Computed values

Cu2CdAlTe4 (Fmm2, orthorhombic) by r²SCAN-L → average DOS within approximately ±0.4 eV of the Fermi level 0.530 states/eV per atom
LiBiSiS4 (P4/nnc, tetragonal) by DFT-r2SCAN → computed minimum direct band gap 1.33 eV